Simulation summary

CdCr2Te4 (Fd-3m) | r²SCAN | bulk modulus B_0 54 GPa